Mo-Rh-Pt compound Mo₂Rh₂Pt in C2/c, #15 | r²SCAN | interband ε2 (3 eV) 32 | interband ε2 (5 eV) 10
Sr-Ca-Sn compound SrCaSn₂ in P4/mmm, #123 | r²SCAN | interband ε2 (3 eV) 9.9 | interband ε2 (5 eV) 6.2
SrScSb in P4/nmm | r2SCAN+rVV10 | interband ε2 (3 eV) 8.6 | interband ε2 (5 eV) 7.5
Hf-Bi compound Hf₇Bi in I4/mmm, #139 | r²SCAN | interband ε2 (3 eV) 15 | interband ε2 (5 eV) 9.9
LaYSb in I4/mmm | r2SCAN+rVV10 | interband ε2 (0.5 eV) 54 | interband ε2 (0.75 eV) 26 | interband ε2 (1 eV) 24 | interband ε2 (1.25 eV) 17 | interband ε2 (1.5 eV) 13 | interband ε2 (2 eV) 12
Y-Rh-Pt compound Y₅Rh₄Pt in P4/mmm, #123 | r²SCAN | interband ε2 (0.5 eV) 80 | interband ε2 (0.75 eV) 43 | interband ε2 (1 eV) 27 | interband ε2 (1.25 eV) 19 | interband ε2 (1.5 eV) 14 | interband ε2 (2 eV) 9.1
calcium rhodium phosphide (CaRh₅P₂) in Immm, #71 | r²SCAN | interband ε2 (3 eV) 12 | interband ε2 (5 eV) 6.0
Y-Pd-Zn compound Y₃Pd₃Zn₈ in Immm, #71 | r²SCAN | interband ε2 (3 eV) 7.5 | interband ε2 (5 eV) 6.8
scandium gallium arsenide (Sc₂GaAs) in Cmcm, #63 | r²SCAN | interband ε2 (3 eV) 10 | interband ε2 (5 eV) 9.0
La-Co-Rh compound La₄Co₂Rh in I-42d, #122 | r²SCAN | interband ε2 (3 eV) 16 | interband ε2 (5 eV) 5.6
scandium rhodium beryllium boride (Sc₂Rh₅BeB₂) in P4/mbm, #127 | r²SCAN | interband ε2 (0.5 eV) 34 | interband ε2 (0.75 eV) 18 | interband ε2 (1 eV) 24 | interband ε2 (1.25 eV) 23 | interband ε2 (1.5 eV) 21 | interband ε2 (2 eV) 19
magnesium silicide (Mg₉Si₅) in R-3c, #167 | r²SCAN | interband ε2 (0.5 eV) 0.45 | interband ε2 (0.75 eV) 0.58 | interband ε2 (1 eV) 3.7 | interband ε2 (1.25 eV) 15 | interband ε2 (1.5 eV) 26 | interband ε2 (2 eV) 42
Ca-Ga-Al compound Ca₃Ga₄Al₇ in C2/m, #12 | r²SCAN | interband ε2 (0.5 eV) 82 | interband ε2 (0.75 eV) 65 | interband ε2 (1 eV) 56 | interband ε2 (1.25 eV) 44 | interband ε2 (1.5 eV) 33 | interband ε2 (2 eV) 31
yttrium iridium silicide (Y₃Ir₃Si) in C2/m, #12 | r²SCAN | interband ε2 (0.5 eV) 55 | interband ε2 (0.75 eV) 38 | interband ε2 (1 eV) 32 | interband ε2 (1.25 eV) 31 | interband ε2 (1.5 eV) 28 | interband ε2 (2 eV) 23
La₄PdSe₂S in P2/m, #10 | r2SCAN+rVV10 | interband ε2 (3 eV) 5.3 | interband ε2 (5 eV) 7.3
L12 TiZn3 in Pm-3m | r²SCAN | interband ε2 (0.5 eV) 53 | interband ε2 (0.75 eV) 59 | interband ε2 (1 eV) 37 | interband ε2 (1.25 eV) 28 | interband ε2 (1.5 eV) 19 | interband ε2 (2 eV) 11
iridium platinum germanide (IrPt₂Ge₄) in C2/m, #12 | r²SCAN | interband ε2 (3 eV) 15 | interband ε2 (5 eV) 13
La2IrPt in P-3m1 | r²SCAN | interband ε2 (0.5 eV) 19 | interband ε2 (0.75 eV) 21 | interband ε2 (1 eV) 20 | interband ε2 (1.25 eV) 20 | interband ε2 (1.5 eV) 16 | interband ε2 (2 eV) 7.1
indium niobium sulfide (InNbS₂) in P6₃/mmc, #194 | r²SCAN | interband ε2 (3 eV) 11 | interband ε2 (5 eV) 15
YAsO in Imm2, #44 | r²SCAN | interband ε2 (0.5 eV) 0.55 | interband ε2 (0.75 eV) 0.40 | interband ε2 (1 eV) 0.72 | interband ε2 (1.25 eV) 8.4 | interband ε2 (1.5 eV) 15 | interband ε2 (2 eV) 22
GeSe in R-3m, #166 | r2SCAN+rVV10 | interband ε2 (0.5 eV) 0.70 | interband ε2 (0.75 eV) 1.5 | interband ε2 (1 eV) 3.4 | interband ε2 (1.25 eV) 8.9 | interband ε2 (1.5 eV) 10 | interband ε2 (2 eV) 12
Y-Mg-Au-Ga compound YMg₂Au₄Ga in R-3m, #166 | r²SCAN | interband ε2 (0.5 eV) 75 | interband ε2 (0.75 eV) 48 | interband ε2 (1 eV) 43 | interband ε2 (1.25 eV) 38 | interband ε2 (1.5 eV) 25 | interband ε2 (2 eV) 22
Ca₃SiN in Pm-3m, #221 | r²SCAN | interband ε2 (0.5 eV) 14 | interband ε2 (0.75 eV) 15 | interband ε2 (1 eV) 9.0 | interband ε2 (1.25 eV) 3.9 | interband ε2 (1.5 eV) 3.1 | interband ε2 (2 eV) 1.5
Cu-Ag-Al compound Cu₈AgAl₄ in Pmm2, #25 | r²SCAN | interband ε2 (0.5 eV) 106 | interband ε2 (0.75 eV) 65 | interband ε2 (1 eV) 39 | interband ε2 (1.25 eV) 30 | interband ε2 (1.5 eV) 29 | interband ε2 (2 eV) 18